Crystal	Space group	Functional	Result
B₄BaIr₄	P4₂/n	GGA-PBEsol	unit cell volume (Z = 2) 237.6 Å³
CaSe₂Ti	R-3m	r²SCAN	unit cell volume (hexagonal axes, 36 atoms) 809.6 Å³
Cu3Mn4ThO12	Im-3	r²SCAN	volume of the conventional unit cell 394.8 Å³; number of atoms in the cell 40
ScZn2	P6/mmm	r²SCAN	cell volume V 51.30 Å³; number of atoms in the cell 3